Calculated properties

TiZrHfS6 in Cm | PET-OMAD-S+D3(BJ) (machine-learned potential) | volume of the unit cell (Z = 2): 346.1 Å³ | volume per atom: 19.23 Å³
Ta3LaCa3O12 in R3m | AM05 | volume of the unit cell (hexagonal axes): 716.2 Å³ | number of formula units Z: 3
MgMoS4 in C2/m | vdW-DF3-opt2 | volume of the unit cell: 559.9 Å³ | number of formula units Z: 4 | volume per atom: 23.33 Å³
CaGe2 in P42/mnm | r2SCAN | volume of the unit cell (Z = 2): 196.3 Å³
MgZnTl2F6 in Fm-3m | LDA | volume of the unit cell (40 atoms): 518.5 Å³
CuRbBr4 in C2/c | r2SCAN+rVV10 | volume of the unit cell: 741.4 Å³ | number of formula units Z: 4 | volume per atom: 30.89 Å³
BaLuLiS2Te in Cmcm | PBEsol | volume of the unit cell: 628.1 Å³ | number of formula units Z: 4
ZrMg2O3 in I-4m2 | r2SCAN | volume of the unit cell (Z = 26): 1671 Å³ | volume per atom: 10.71 Å³
BaMgO2 in P3121 | PBEsol0 | volume of the unit cell: 197.5 Å³ | number of atoms in the cell: 12
Al3In2P2Sb3 in R3m | PET-OMat-S (machine-learned potential) | volume of the unit cell (hexagonal axes): 857.4 Å³ | number of formula units Z: 3
Hg4SSe2Te in R3m | PBEsol | volume of the unit cell (hexagonal axes, 24 atoms): 706.7 Å³ | volume per atom: 29.45 Å³
NiIrCa in Imma | HISS | volume of the unit cell: 196.2 Å³ | number of formula units Z: 4